Calculated properties

compound, symmetry, case, method, remark, result
LiAu2SbS4, I-4, on the lattice of LiAg2SbS4, PBEsol, -, lowest optical phonon frequency at Γ (imaginary shown as negative) -32.02 1/cm
MgHf2Sn, P4/mmm, -, r²SCAN, -, shortest Hf–Hf distance 3.06 Å; distance between the nearest magnesium and tin atoms 3.06 Å
TlTcCl₄, #2, -, r²SCAN+rVV10 shifted to the HSE06 gap, -, calculated offset of the absorption onset above the band gap 0.13 eV; photon energy hν at the 10 per micron onset of direct absorption 2.49 eV; direct absorption coefficient at 589 nm 0.00 per μm; ideal solar cell efficiency for a 0.5 μm thick absorber with direct absorption only 13.6 %
Tl2HfI4Cl2, C2/m, -, r²SCAN+rVV10, -, m*e (∥ layers) 1.0 m_e; electron density-of-states effective mass 1.2 m_e; effective density of states in the conduction band at 300 K 3.5e+19 per cm³; CB1–CB2 separation 0.52 eV; hole effective mass mp* 0.94 m_e; hole effective mass parallel to the layers 0.85 m_e
Fe₁₁Co₅, #123, -, r²SCAN, "metallic, and in good metals electrons carry most of the heat", K/μ 1.80; speed of longitudinal sound waves 6.46 km/s; S-wave velocity VS 3.65 km/s; Debye sound velocity vD 4.06 km/s; Debye temperature TD 536 K; κ_min 1.5 W/m·K
brannerite-type CdV₂O₆, -, holes, r²SCAN with spin–orbit coupling, -, Seebeck coefficient at 300 K and a carrier concentration of 1e+18 cm⁻³ 614 μV/K; Seebeck coefficient at 300 K and a carrier concentration of 1e+19 cm⁻³ 416 μV/K; Seebeck coefficient at 300 K and a carrier concentration of 1e+20 cm⁻³ 227 μV/K; Seebeck coefficient at 300 K and a carrier concentration of 1e+21 cm⁻³ 93 μV/K
BaGaO(BO₃), #56, -, r²SCAN, -, r2SCAN band gap without spin-orbit coupling 4.62 eV
BiCoSe, P213, "Cl on Se's site, in the growth that favours it most", r²SCAN with HSE06 band edges, -, formation energy in the +1 charge state with the Fermi level at the valence band maximum 0.60 eV; formation energy in the 0 charge state with the Fermi level at the valence band maximum 1.39 eV
CsTlCrCl₆, #149, -, r²SCAN+U+rVV10, -, V/N 33 Å³ per atom
AgCu₂O₄, #88, -, r²SCAN, -, L* (CIELAB colour) 72; colour parameter a* -1; CIELAB yellow-blue coordinate b* -12; metric chroma C*ab 12
Ho9CSb5O4, P4/n, -, r²SCAN, -, distance between the nearest holmium and oxygen atoms 2.19 Å; distance between the nearest holmium and carbon atoms 2.25 Å; distance between the nearest holmium and antimony atoms 3.07 Å
monoclinic Ba₂Bi₂O₅ (100)/wurtzite-stannite Cu₂CdSiS₄ (010), -, -, r²SCAN+rVV10, -, work of separation 0.601 J/m2; shortest film–substrate distance 1.94 Å; interfacial dipole -1.12 eV
monoclinic TaSb₂ (20-1)/chalcopyrite AgGaTe₂ (110), -, -, r²SCAN+rVV10, -, shortest film–substrate distance 2.75 Å; interfacial dipole 0.13 eV
Ca₄NpN₅, #87, -, r²SCAN shifted to the HSE06 gap with spin–orbit coupling, -, calculated offset of the absorption onset above the band gap 0.07 eV; photon energy hν at the 10 per micron onset of direct absorption 2.97 eV; direct absorption coefficient at 589 nm 0.00 per μm; ideal solar cell efficiency for a 0.5 μm thick absorber with direct absorption only 14.5 %
La₃Ni₂RhSn₃, #189, -, r²SCAN, -, mean net atomic charge of La from Bader analysis 1.34 e; mean net atomic charge of Ni from Bader analysis -0.91 e; mean net atomic charge of Rh from Bader analysis -1.06 e; mean net atomic charge of Sn from Bader analysis -0.38 e
BaAuInGe₂, #107, -, OFR2, -, V/N 24 Å³ per atom
CuSb, #63, -, r²SCAN, -, DOS at the Fermi level (SOC included) 0.31 per eV per atom
MgZnHg₄Se₄Te₂, #8, at 8 GPa, PET-MAD-S 1.6 (machine-learned potential), without LO-TO splitting, ω_max(Γ) 358 1/cm
Cu₅Sn₂Te₇, #5, -, r²SCAN+rVV10, -, principal component of the electric field gradient at the tin site 7.09 ×10²¹ V/m²; EFG asymmetry parameter η at the Sn site 0.02
ZrSnO4, Pmmm, -, HSE06, -, calculated minimum direct band gap 3.66 eV; calculated SOC-corrected band gap 3.67 eV
Ta2Se, C2/m, -, r²SCAN, doubtful: it includes the strain energy of another functional's geometry, E_form -0.5 eV atom⁻¹
Zr₃Sn₂Se₈, #12, "fluorine-on-selenium substitution, site 4i at 0.38 0 0.56, in the growth that favours it most", r²SCAN+rVV10 with HSE06 band edges, -, defect formation energy at mid-gap 0.34 eV
wolframite-type ScTaO₄, #13, tantalum-site vacancy, r²SCAN with HSE06 band edges, further charges may be stable, (0/-1) level relative to the valence band maximum 2.16 eV; (0/-1) level's depth below the conduction band minimum 3.64 eV; (-1/-2) level relative to the valence band maximum 2.41 eV; (-1/-2) level's depth below the conduction band minimum 3.39 eV; (-2/-5) level relative to the valence band maximum 2.58 eV; (-2/-5) level's depth below the conduction band minimum 3.22 eV
BaCdInBi₂, #166, -, r²SCAN+rVV10, -, density 7.28 g/cm^3; ΔE vs. competing phases 10 meV atom⁻¹; atomization energy per atom 2.79 eV atom⁻¹; density of states at the Fermi level 0.03 per eV per atom
MnNiSb₂, #164, -, r²SCAN, -, magnetic moment 0.0 μ_B/atom
Na3In3VCl8, R-3m, -, HSE06, -, maximum magnitude of the atomic-sphere moment μ(V) 2.53 μB
Bi2NiZrO6, P21/c, at 300 K, r²SCAN+U, -, median mean free path of heat carriers 2.6 nm; median heat-carrier speed 1.9 km/s; median phonon lifetime (heat-carrying modes) 2.3 ps
Mg₂CoWO₆, #14, -, r²SCAN+U, -, average on-site plus induced spin moment μs per Co 3 μB
BaMg2Au3, Cmcm, -, r²SCAN, -, L* (CIELAB colour) 83; colour parameter a* 1; CIELAB yellow-blue coordinate b* 4; metric chroma C*ab 4
Nb2N3, Pnma, -, r²SCAN, -, shear modulus of elasticity 146 GPa; Young's modulus 381 GPa
BaGeAs2O8, C2/m, "neutral O vacancy (site 2 of 3), 36-atom cell", PBE0, -, calculated widest gap in the density of states around EF 5.313 eV; calculated gap between the highest occupied and lowest unoccupied levels 5.313 eV
TaIrGe, F-43m, -, HSE06, -, V/N 18 Å³ per atom